Computed values

Formula; Symmetry; Case; Method; Unrelaxed formation energy E_f [eV]; net moment change [μ_B]
monoclinic Ba6Te5; C2/m; neutral V_Ba, Wyckoff 8j, x = 0.25, y = 0.17, z = 0.25, barium-rich growth; r2SCAN+rVV10; 2.35; 0.3
monoclinic Fe8Al2Si; C2/m; neutral V_Al, in the aluminum-rich limit; r2SCAN; 2.97; 1.4
enargite-type Cu3PSe4; -; neutral V_Se, 2a site (0, 0.15, 0.62), Se-rich conditions; r2SCAN; 2.21; 0.0
cubic Sr3Sn5S12; Ia-3d; neutral V_Sn, 16a site (0, 0, 0), Sn-rich conditions; r2SCAN+rVV10; 3.13; 0.0
TiVN2; P4/mmm; neutral N vacancy, site 1b at 0 0 0.5, N-rich; r2SCAN; 2.56; 0.0
FeB-type MnB; Pnma; neutral V_Mn, in the manganese-rich limit; r2SCAN; 3.10; -2.8
orthorhombic Ti4Cr2Ge5; Ibam; neutral V_Cr, in the chromium-rich limit; r2SCAN; 1.02; 2.5
tetragonal CdZnTe2; P-4m2; neutral V_Te, in the tellurium-rich limit; r2SCAN+rVV10; 4.07; 0.0